Compound  Space group  Method  Result
TaCo3Ga2  P-3m1, no. 164  r²SCAN  degree of elongation of the equilibrium particle shape 1; Wulff shape flatness 1.09; weighted surface energy γ̄ (Wulff shape) 2.17 J m⁻²; 5 nm particle formation energy -0.058 eV/atom; Wulff shape sphericity Ψ 0.93
Ag2ZnSnTe4  I-4, no. 82  r²SCAN+rVV10  degree of elongation of the equilibrium particle shape 1.021; Wulff shape flatness 1; weighted surface energy γ̄ (Wulff shape) 0.43 J m⁻²; 5 nm particle formation energy -0.127 eV/atom; Wulff shape sphericity Ψ 0.93
La2TiN3  C2/c, no. 15  r²SCAN  degree of elongation of the equilibrium particle shape 1.07; Wulff shape flatness 1.1; percentage area of the main crystallographic form in the equilibrium habit 21 %; weighted surface energy γ̄ (Wulff shape) 1.083 J m⁻²; 5 nm particle formation energy -1.506 eV/atom; Wulff shape sphericity Ψ 0.93
NbAs  I41md, no. 109  r²SCAN+rVV10  degree of elongation of the equilibrium particle shape 1; Wulff shape flatness 1.02; percentage area of the main crystallographic form in the equilibrium habit 27 %; weighted surface energy γ̄ (Wulff shape) 2.28 J m⁻²; 5 nm particle formation energy -0.511 eV/atom; Wulff shape sphericity Ψ 0.97
YPt2B2C  I4/mmm, no. 139  r²SCAN  degree of elongation of the equilibrium particle shape 1.18; Wulff shape flatness 1; percentage area of the main crystallographic form in the equilibrium habit 89 %; weighted surface energy γ̄ (Wulff shape) 1.30 J m⁻²; 5 nm particle formation energy -0.555 eV/atom; Wulff shape sphericity Ψ 0.87
zinc-blende InSb  F-43m  r²SCAN+rVV10  degree of elongation of the equilibrium particle shape 1; Wulff shape flatness 1; weighted surface energy γ̄ (Wulff shape) 0.568 J m⁻²; 5 nm particle formation energy -0.043 eV/atom; Wulff shape sphericity Ψ 0.94